DFT results

At the r²SCAN level, monoclinic CsPu3F10 (Cm, monoclinic) shows a formation energy of -3.98 eV per atom.